With DFT-PBEsol, we obtain for BiIn₂AgS₂ [I4̄m2] a cell volume V of 337.1 Å³ and a number of formula units Z of 2.